Sn4Co (Ccce, #68)
functional: r²SCAN
remark: the magnetic order is undecided
magnetic moment: 0.00 μB/formula unit

GaTi3Mn2S8 (R-3m, #166)
functional: r²SCAN
remark: not the ground state
total spin moment per formula unit: 12.40 μB

Ni3Pt3Fe2 (Pmmm, #47)
functional: GGA-PBEsol
magnetic moment: 9.41 μB per formula unit

RbSnBr2Cl (Pnma)
functional: r²SCAN+rVV10
magnetic moment per formula unit: 0.00 μB

NbTi4N5 (R-3m, #166)
functional: r²SCAN
magnetic moment per formula unit: 0.00 μB

Al3Pm8N6 (P2/m, #10)
functional: r²SCAN
remark: 4f moments left out
magnetic moment per formula unit: 0.00 μB

HfNi2S4 (I41/a, #88)
functional: r²SCAN
net moment: 0.00 μB/formula unit

CoSmGe (P4/nmm, #129)
functional: r²SCAN
remark: other calculations of this phase find no net moment
total magnetic moment per formula unit: 6.09 μB

CsCaO3H3 (P1, #1)
functional: r²SCAN+rVV10
magnetic moment: 0.00 μB per formula unit

PAt3O4 (Cccm, #66)
functional: r²SCAN+rVV10
net moment per formula unit: 0.00 μB

RhMg2Si2 (C2/m, #12)
functional: r²SCAN
total magnetic moment per formula unit: 0.00 μB

La3WO9B (P63, #173)
functional: r²SCAN
total magnetic moment per formula unit: 0.00 μB